First-principles data

Crystal	Symmetry	Theory	Remark	Result
In2NP	R3m	MACE-MPA-0+D3(BJ) (machine-learned potential)	-	conventional cell volume (hexagonal axes, Z = 6) 489.8 Å³
Sc2GeS4	R-3m	BEEF-vdW	-	unit cell volume (hexagonal axes) 520.4 Å³; number of atoms in the cell 21
MoSSe	P3m1	rev-vdW-DF2	-	unit cell volume (Z = 1) 56.84 Å³; volume per atom 18.95 Å³
La3Ga	I4/mmm	BEEF-vdW	-	volume of the unit cell 244.4 Å³; number of atoms in the cell 8; volume per atom 30.54 Å³
CuAlO5P	C2/m	r²SCAN	-	cell volume V 357.4 Å³; number of atoms in the cell 32; volume per atom 11.17 Å³
CoLa2SiGe	Cm	PBEsol	-	unit cell volume 436.6 Å³; number of atoms in the cell 20
yttrium trialuminide (YAl3)	P63/mmc	r²SCAN	-	volume of the conventional unit cell (Z = 4) 308.0 Å³
PdSr3P4	Immm	SevenNet-0 (machine-learned potential)	-	unit cell volume (16 atoms) 397.9 Å³
SrPtCuGa2	P4/nmm	HSE06	-	cell volume 196.2 Å³; number of formula units Z 2; volume per atom 19.62 Å³
CuAu-ordered GaAs0.5P0.5	-	PBE	-	cell volume (4 atoms) 88.92 Å³
ordered Sc0.4In0.2Al0.4N	R-3m	PET-MAD-S 1.6 (machine-learned potential)	-	conventional cell volume (hexagonal axes) 309.4 Å³; number of atoms in the cell 30
VZnCd2Pb3	C2/m	SevenNet-l3i5 (machine-learned potential)	not the ground state	volume of the conventional unit cell 369.6 Å³; number of formula units Z 2
Ag3V	P63/mmc	SevenNet-0 (machine-learned potential)	-	volume of the unit cell (8 atoms) 137.3 Å³
Ni5B2P	I4/mcm	r²SCAN	-	conventional cell volume (Z = 4) 294.4 Å³
Ba2ThMoO6	I4/m	r2SCAN+U	-	volume of the conventional unit cell (20 atoms) 318.8 Å³; volume per atom 15.94 Å³
Ga4CuPt	P4/mmm	r²SCAN	-	unit cell volume (Z = 1) 100.3 Å³
InCoMn	I4mm	LDA	-	volume of the conventional unit cell 82.14 Å³; number of formula units Z 2; volume per atom 13.69 Å³
Ru5CoMn6	Immm	r²SCAN	-	volume of the unit cell (Z = 2) 315.8 Å³; volume per atom 13.16 Å³
AlGa3Mo	R-3m	r²SCAN	-	conventional cell volume (hexagonal axes, 15 atoms) 299.1 Å³; volume per atom 19.94 Å³
In2CrTe6	C2/c	r2SCAN+rVV10	-	unit-cell volume (Z = 8) 2347 Å³; volume per atom 32.60 Å³
Li2Na3SbO5	Cm	HSE06	-	unit cell volume 266.0 Å³; number of atoms in the cell 22
ordered Mg0.5Hg0.5Se0.5Te0.5	Pmm2	PBEsol	-	conventional cell volume 121.9 Å³; number of atoms in the cell 4; volume per atom 30.47 Å³
Ti4Nb4C5	Cm	PBE	-	cell volume V (26 atoms) 334.1 Å³; volume per atom 12.85 Å³
SnSi4Ge5	Cm	PBE	-	volume of the unit cell 468.5 Å³; number of formula units Z 2; volume per atom 23.42 Å³
FeTi	Pm-3m	SevenNet-l3i5 (machine-learned potential)	-	unit cell volume 25.82 Å³; number of atoms in the cell 2
Na4Sn3S8	C2/c	r²SCAN	-	cell volume V 1468 Å³; number of formula units Z 4
ScCaSb	I4/mmm	r²SCAN	-	cell volume V (12 atoms) 332.5 Å³
rosiaite-type manganese antimonate	-	SevenNet-l3i5 (machine-learned potential)	-	conventional cell volume (Z = 1) 114.5 Å³
Nb3Ti4ZrN8	R3m	r²SCAN	-	unit-cell volume (hexagonal axes) 492.8 Å³; number of atoms in the cell 48; volume per atom 10.27 Å³
Ti3Zn2O8	R-3m	PBEsol	-	unit cell volume (hexagonal axes, 39 atoms) 432.7 Å³
Pb2CSn	P63mc	LDA	-	cell volume (8 atoms) 199.7 Å³
Sb5O7I	P21/c	revPBE+D3	-	volume of the conventional unit cell 957.8 Å³; number of formula units Z 4